First-principles data

Crystal & Space group & System & Method & Result \\
\hline
Ag6Ba2K & P6/mmm & - & r2SCAN & formation energy -0.17 eV/atom \\
InGaO2 & - & sheet, two layers, turned 180°, O over O & optB88-vdW & binding energy of the two layers 0.311 J/m² \\